DFT results

When Ni4TmAs2 (space group P42/mnm) is calculated with r2SCAN, the unit cell volume is 190.5 Å³ and the number of formula units Z is 2.
When TcAg2I2Cl4 (space group I4/mmm) is calculated with r2SCAN+rVV10, the unit cell volume is 478.3 Å³ and the number of atoms in the cell is 18.
We ran PET-OMat-S (machine-learned potential) on rutile CrO2 (space group P42/mnm) and found that its unit cell volume (Z = 2) is 59.92 Å³.
When ordered Li2Sr0.5Ca0.5SiO4 (space group Pbcm) is calculated with r2SCAN, the cell volume V (64 atoms) is 691.8 Å³.
We ran PET-OMat-S+D3(BJ) (machine-learned potential) on arsenic triselenide (space group P21/c) and found that its cell volume is 488.6 Å³ and its number of atoms in the cell is 20.
We ran SevenNet-0 (machine-learned potential) on CuYOTe (space group Pmm2) and found that its cell volume (4 atoms) is 87.45 Å³.
We ran PBE+D3(BJ) on Cu2MgSe2 (space group P-4m2) and found that its unit cell volume (5 atoms) is 96.70 Å³.
We ran MACE-MPA-0 (machine-learned potential) on Ga5NP2As2 (space group R3m) and found that its unit-cell volume (hexagonal axes, Z = 3) is 601.7 Å³.
When La4ON2 (space group R-3m) is calculated with PBEsol, the conventional cell volume (hexagonal axes) is 430.1 Å³ and the number of formula units Z is 3.
We ran PBEsol on B2 RhSc and found that its cell volume V (Z = 1) is 32.26 Å³.
We ran MACE-MPA-0 (machine-learned potential) on SiNbCN (space group P4/mmm) and found that its volume of the unit cell (Z = 1) is 42.65 Å³.
When BiMgS2Br (space group C2/m) is calculated with vdW-DF-cx, the cell volume V is 465.5 Å³ and the number of atoms in the cell is 20.
When AuSrP (space group Immm) is calculated with PET-OMat-S (machine-learned potential), the volume of the unit cell is 285.3 Å³ and the number of atoms in the cell is 12.
We ran r2SCAN on Al6PdSi2 (space group P-62m) and found that its unit cell volume is 143.9 Å³ and its number of atoms in the cell is 9.
We ran MACE-MPA-0 (machine-learned potential) on TiZrN2 (space group P4/mmm) and found that its volume of the conventional unit cell is 44.51 Å³ and its number of formula units Z is 1.
When CaSeO4 (space group F-43m) is calculated with PBE, the unit cell volume (24 atoms) is 420.7 Å³.
When VTiCrO6 (space group P42nm) is calculated with PBE, the unit cell volume (18 atoms) is 183.1 Å³.
We ran r2SCAN on PdZr3S (space group Cmcm) and found that its unit cell volume (20 atoms) is 395.2 Å³.
We ran PBEsol on Ru5CrSi4 (space group P4/mmm) (remark: not the ground state) and found that its cell volume (Z = 1) is 124.0 Å³.
When KNa5Ba3O6 (space group P21/m) is calculated with PBE0, the conventional cell volume (30 atoms) is 528.9 Å³.
We ran r2SCAN on LiB2F7 (space group P-1) and found that its volume of the conventional unit cell (Z = 1) is 119.8 Å³.
When MgZn4O5 (space group I-4m2) is calculated with MS-PBEl, the conventional cell volume is 244.3 Å³, the number of formula units Z is 2 and the volume per atom is 12.21 Å³.
When AlZr3 (space group Pm-3m) is calculated with r2SCAN, the unit cell volume is 83.84 Å³ and the number of atoms in the cell is 4.
We ran PBEsol on NiAg3 (space group C2/m) and found that its unit-cell volume is 120.8 Å³ and its number of atoms in the cell is 8.